Simulation summary

- lithium bifluoride [No. 166]: GGA-PBE conventional cell volume (hexagonal axes) 106.6 Å³, number of formula units Z 3